ordered In0.25Ga0.25Al0.5P (Cm); MACE-MPA-0 (machine-learned potential); cell volume V (16 atoms) 355.0 Å³
BiO9SmW2 (Pnma); GGA-PBEsol; unit-cell volume 728.5 Å³; number of formula units Z 4
half-Heusler yttrium platinum antimonide; SevenNet-0 (machine-learned potential); unit cell volume (12 atoms) 291.0 Å³
rhombohedral dibismuth triselenide; rev-vdW-DF2; volume of the unit cell (hexagonal axes) 436.5 Å³; number of formula units Z 3
breithauptite (nickel monoantimonide); MS2; unit cell volume (Z = 2) 66.58 Å³; volume per atom 16.65 Å³
HfMoSe6Ta (P3); r2SCAN+rVV10; cell volume V (27 atoms) 620.7 Å³; volume per atom 22.99 Å³
Al2MgTe4 (I-4); r2SCAN+rVV10; cell volume V (Z = 2) 450.9 Å³
Au2Al (Cmc21); HSE (remark: doubtful: it relaxed to a cell whose proportions differ from the given one's by over 8%); volume of the unit cell 204.7 Å³; number of formula units Z 4
Sc3RhGa2 (P4/mmm); GGA-PBEsol; unit cell volume (Z = 1) 105.0 Å³; volume per atom 17.50 Å³
BIn2Pd6 (Fm-3m); GGA-PBEsol; cell volume V 534.1 Å³; number of atoms in the cell 36
ordered PbSnSe0.5Te1.5 (R3m); rev-vdW-DF2; volume of the conventional unit cell (hexagonal axes, 24 atoms) 768.2 Å³
AlMnRh2 (Fm-3m); OFR2; unit cell volume 212.6 Å³; number of atoms in the cell 16; volume per atom 13.29 Å³
AgSb (Pmma); GGA-PBEsol; cell volume V 175.6 Å³; number of formula units Z 4
Ge2Mn2Sm (I4/mmm); r²SCAN; volume of the unit cell 185.9 Å³; number of atoms in the cell 10; volume per atom 18.59 Å³
Zn3BeSe4 (I-42m); r2SCAN+rVV10; unit-cell volume (Z = 2) 335.2 Å³
wurtzite boron monophosphide (P6_3mc); PET-OMat-S (machine-learned potential); unit cell volume (4 atoms) 47.08 Å³; volume per atom 11.77 Å³